GW (G0W0 from HSE06) gives Ba3CaSi2 (space group #72) a calculated band gap Eg of 0.46 eV.

r²SCAN gives Bi2GeIn4S (space group #121) a lowest q = 0 optical phonon frequency ν_opt (minus sign if imaginary) of 32.80 cm⁻¹.

r²SCAN gives Cr7S6Se3Zn2 (space group #162) a cell volume per atom of 17.1 Å³ per atom.

r²SCAN predicts that Ir2SrZn (space group #166) has a zz component of the Sr electric-field-gradient tensor in its principal axis system of -12.6 ×10²¹ V/m², a quadrupole asymmetry parameter for strontium of 0.00, an absolute value of the nuclear quadrupole coupling constant of strontium of 92.9 MHz, a Sr NQR frequency ν_NQR (highest line) of 15.5 MHz, a zz component of the Zn electric-field-gradient tensor in its principal axis system of 11.6 ×10²¹ V/m² and a quadrupole asymmetry parameter for zinc of 0.00.

r²SCAN+rVV10 with HSE06 band edges predicts that the point defect Va_Mg in As4CdMgSn2 (space group #82) (growth conditions most conducive to defect formation) has a charge-state +1 formation energy (EF at the VB maximum) of 1.71 eV and a charge-state -2 formation energy (EF at the VB maximum) of 2.65 eV.

r²SCAN gives the point defect Va_Na⁰ (site 2 of 2) in Cl6MoNa3 (space group #163) (40 atoms per supercell) a net spin magnetic moment per cell of 11 μ_B and a maximum site-projected spin moment of 2.286 μ_B.

r²SCAN predicts that Sc4Ru5In (space group P4/mmm) (remark: metallic, and in good metals electrons carry most of the heat) has a K/G of 2.34, a longitudinal sound velocity of 5.51 km/s, a transverse acoustic velocity of 2.87 km/s, a Debye sound velocity vD of 3.22 km/s, a TD of 377 K and a κph,min of 0.97 W m-1 K-1.

r²SCAN+rVV10 predicts that C22H16AgN2O8S8 (space group #2) has a ħω_p (intraband, unscreened) of 0.92 eV, a smallest eigenvalue of the unscreened plasma frequency tensor of 0.00 eV, a lowest plasmon energy of 0.67 eV, an onset of interband transitions of 3.09 eV, a width of the transparency window above the plasmon of 2.42 eV and a percentage of solar radiation absorbed by an opaque slab of 87 %.

HSE06 predicts that C15H12N2O6 (space group #2) has a calculated band gap Eg of 3.87 eV.

r²SCAN predicts that AuPd6Te (space group #225) (remark: metallic, and in good metals electrons carry most of the heat) has a K/G of 4.93, a longitudinal sound velocity of 4.06 km/s, a transverse acoustic velocity of 1.62 km/s, a Debye sound velocity vD of 1.84 km/s, a TD of 217 K and a κph,min of 0.64 W m-1 K-1.

r²SCAN + spin-orbit coupling predicts that positive charge carriers (holes) in Cd2MgSe3 (space group #44) has a maximum S²σ/τ at 300 K for abs(S) ≥ 100 μV/K of 8.5 ×10¹⁰ W/(m K² s).

r²SCAN predicts that N on O's site in anatase TiO2 (space group I41/amd) has a metastable acceptor ionization energy (0/-) of 0.99 eV.

r²SCAN+rVV10 predicts that non-crystalline SnO2-WO3-ZnO (16 mol% WO3 and 13 mol% ZnO, balance SnO2) (remark: a learned potential made the glass; this method failed its lab check; its conductivities tend to be low) has a thermal conductivity (Allen-Feldman, 100 K) of 0.392 W m-1 K-1, a thermal conductivity (Allen-Feldman, 150 K) of 0.520 W m-1 K-1, a thermal conductivity (Allen-Feldman, 200 K) of 0.608 W m-1 K-1, a thermal conductivity (Allen-Feldman, 250 K) of 0.669 W m-1 K-1, a thermal conductivity (Allen-Feldman, 400 K) of 0.768 W m-1 K-1 and a thermal conductivity (Allen-Feldman, 500 K) of 0.798 W m-1 K-1.

PBEsol gives In2Al3AsBi4 (space group R3m) a lowest q = 0 optical phonon frequency ν_opt (minus sign if imaginary) of 19.77 cm⁻¹.

r²SCAN predicts that CaPd2Si2 (space group #129) has a ⟨q_Bader⟩(Ca) of 1.42 e, a ⟨q_Bader⟩(Pd) of -1.04 e and a ⟨q_Bader⟩(Si) of 0.33 e.

r²SCAN gives the (100) surface of FeSi (space group Pm-3m) (ending in half a plane of Si over Fe) a workfunction of 4.60 eV.

r²SCAN predicts that Cu2RuSc4 (space group #166) has a bulk modulus K of 84 GPa.

r²SCAN+rVV10 predicts that Sr2SeS (space group R3m) has a me* (∥ ab) of 0.51 m0 and an effective electron mass in the c direction of 0.81 m0.

r²SCAN predicts that Sr2CaMoO6 (space group Pmmn) has a ΔE_hull of 63 meV/atom, a cohesive energy of 5.70 eV per atom and a calculated density of 4.76 g/cm^3.

r²SCAN+rVV10 with HSE06 band edges predicts that the monoclinic Pt6Si5(001)/cubic sodium chloride (110) interface (remark: this method failed a lab check: a barrier's change between two metals on one substrate) has an n-SBH of 2.99 eV and a p-SBH of 3.70 eV.

r²SCAN gives Cu3Y2Zn5 (space group #115) a CIELAB lightness of 87, a CIE 1976 a* coordinate of -1, a colour coordinate b* of 23 and a CIELAB chroma of 23.

r²SCAN predicts that Co3Ga2Mg (space group #123) has a shear modulus of elasticity of 85.5 GPa, an E of 203 GPa, a Poisson ratio of 0.19, a calculated density of 7.55 g/cm^3, a bulk modulus of 109 GPa and a universal anisotropic index of 0.48.

PBE0 gives the Va_O-N_O associate in rhombohedral AlLaO3 (remark: N_O–v_O(+6) may not be converged) an Eb for (N_O-Va_O)⁶⁺ formed from N_O⁴⁺ + Va_O²⁺ (positive = bound) of -0.50 eV.

r²SCAN+rVV10 gives Y5InTe4 (space group I4/m) a shear modulus of elasticity of 35.3 GPa, an E of 89.1 GPa, a Poisson ratio of 0.26, a calculated density of 6.07 g/cm^3, a bulk modulus of 62.7 GPa and a universal anisotropic index of 1.8.